1. ZnCd3S3Te [No. 6]: rMS-RPBEl volume of the conventional unit cell 214.1 Å³, number of atoms in the cell 8
2. AlCsS2 [No. 15]: DFT-PBEsol volume of the conventional unit cell (Z = 4) 479.8 Å³